First-principles data

N-Nb2O5 (space group C2/m) by DFT (r2SCAN) (remark: has imaginary modes) => high-frequency dielectric constant ε∞ 4.88, n 2.21, linear birefringence 0.128, below-gap reflectance 0.142, αe 13.3 Å³ per formula unit, maximum polar LO phonon wavenumber 1017 1/cm; vs observed: Nb2O5 (B, C2/c): refractive index 2.64 (at 632.8 nm)
AgAlTeSe (space group Cc) by r2SCAN and r2SCAN+rVV10 => high-frequency dielectric constant ε∞ 6.92, ionic dielectric constant 2.09, n 2.63, linear birefringence 0.061, below-gap reflectance 0.202, αe 17.2 Å³ per formula unit
CaIn2P2 (space group P6_3/mmc) by DFT (r2SCAN) => high-frequency dielectric constant ε∞ 10.1, ionic dielectric constant 6.96, n 3.18, linear birefringence 0.145, below-gap reflectance 0.272, αe 22.3 Å³ per formula unit
CuSnIrS4 (space group Imma) by DFT (r2SCAN) => high-frequency dielectric constant ε∞ 10.1, ionic dielectric constant 2.57, n 3.18, linear birefringence 0.174, below-gap reflectance 0.272, αe 23.6 Å³ per formula unit
BaMn2Bi2 (space group I4/mmm) by hybrid DFT (HSE06) => high-frequency dielectric constant ε∞ 13.1, n 3.61, linear birefringence 0.207, below-gap reflectance 0.321, αe 28.0 Å³ per formula unit
Ba2SrWO6 (space group R-3) by DFT (r2SCAN) => high-frequency dielectric constant ε∞ 4.10, ionic dielectric constant 24.3, n 2.03, linear birefringence 0.012, below-gap reflectance 0.115, αe 19.2 Å³ per formula unit
rock-salt AgBr by DFT (r2SCAN) => high-frequency dielectric constant ε∞ 5.23, ionic dielectric constant 7.19, n 2.29, linear birefringence 0.000, below-gap reflectance 0.153, αe 6.76 Å³ per formula unit; vs observed: electronic permittivity 4.6 (table mostly at 300 K), refractive index 2.31 (face centered cubic, at 500 nm)
Li3HfV2Se6 (space group C2/m) by r2SCAN shifted to the HSE06 gap => high-frequency dielectric constant ε∞ 8.93
FeF3 (space group Pm-3m) by r2SCAN+U and HSE06 => high-frequency dielectric constant ε∞ 2.45, ionic dielectric constant 5.51, n 1.57, linear birefringence 0.000, below-gap reflectance 0.049, αe 4.46 Å³ per formula unit; vs observed: FeF3 (rhombohedral, R-3c): refractive index 1.54 (single crystal, at 525 nm)
Sr4Mg3F14 (space group P-62m) by hybrid DFT (HSE06) => high-frequency dielectric constant ε∞ 2.11, n 1.45, linear birefringence 0.008, below-gap reflectance 0.034, αe 17.9 Å³ per formula unit
CaSb2F8 (space group C2/m) by r2SCAN and r2SCAN+rVV10 => high-frequency dielectric constant ε∞ 2.58, ionic dielectric constant 10.4, n 1.61, linear birefringence 0.085, below-gap reflectance 0.054, αe 14.0 Å³ per formula unit
Ca3GeSi2O9 (space group P-1) by DFT (r2SCAN) => high-frequency dielectric constant ε∞ 2.79, ionic dielectric constant 4.55, n 1.67, linear birefringence 0.021, below-gap reflectance 0.063, αe 18.2 Å³ per formula unit
Zn(OH)2 (space group P2_12_12_1) by DFT (r2SCAN) => high-frequency dielectric constant ε∞ 2.59, ionic dielectric constant 2.56, n 1.61, linear birefringence 0.002, below-gap reflectance 0.055, αe 4.30 Å³ per formula unit; vs observed: refractive index 1.578 (wülfingite, at 589 nm, middle principal value)
Sr4BiPO (space group I4mm) by hybrid DFT (HSE06) => high-frequency dielectric constant ε∞ 7.05, n 2.66, linear birefringence 0.094, below-gap reflectance 0.205, αe 32.4 Å³ per formula unit
CdV2O6 (space group C2/m) by DFT (r2SCAN) => high-frequency dielectric constant ε∞ 4.34, ionic dielectric constant 7.44, n 2.08, linear birefringence 0.208, below-gap reflectance 0.124, αe 15.4 Å³ per formula unit
SrGeOS2 (space group P2_12_12_1) by DFT (r2SCAN) => high-frequency dielectric constant ε∞ 3.92, ionic dielectric constant 5.38, n 1.98, linear birefringence 0.128, below-gap reflectance 0.108, αe 13.6 Å³ per formula unit
Cu2GeO3 (space group Cc) by hybrid DFT (HSE06) => high-frequency dielectric constant ε∞ 4.22, n 2.05, linear birefringence 0.102, below-gap reflectance 0.119, αe 9.22 Å³ per formula unit
ScSbS3 (space group P21/m) by r2SCAN and r2SCAN+rVV10 => high-frequency dielectric constant ε∞ 8.15, ionic dielectric constant 10.4, n 2.85, linear birefringence 0.729, below-gap reflectance 0.231, αe 19.5 Å³ per formula unit
Li2CaSiO4 (space group I-42m) by hybrid DFT (HSE06) => high-frequency dielectric constant ε∞ 2.82, n 1.68, linear birefringence 0.020, below-gap reflectance 0.064, αe 7.36 Å³ per formula unit
Ta2Mo2O11 (space group R-3m) by hybrid DFT (HSE06) => high-frequency dielectric constant ε∞ 3.91, n 1.98, linear birefringence 0.123, below-gap reflectance 0.108, αe 26.9 Å³ per formula unit
Cu2AlBSe4 (space group I-4) by r2SCANh => high-frequency dielectric constant ε∞ 7.15, lowest optical phonon frequency ω_opt(Γ) 70 1/cm, frequency of the highest optical mode at the Γ point (LO–TO splitting included) 567 1/cm
hexagonal perovskite RbMgH3 (space group P63/mmc) by hybrid DFT (HSE06) => high-frequency dielectric constant ε∞ 3.32, n 1.82, linear birefringence 0.006, below-gap reflectance 0.085, αe 7.42 Å³ per formula unit
CuGa(SO4)2 (space group C2/m) by DFT (r2SCAN) => high-frequency dielectric constant ε∞ 2.81, ionic dielectric constant 3.93, n 1.68, linear birefringence 0.058, below-gap reflectance 0.064, αe 13.6 Å³ per formula unit
Li2Sn2TeSe2 (space group R-3m) by r2SCANh => high-frequency dielectric constant ε∞ 12.57, lowest optical phonon frequency ω_opt(Γ) -12 1/cm, frequency of the highest optical mode at the Γ point (LO–TO splitting included) 366 1/cm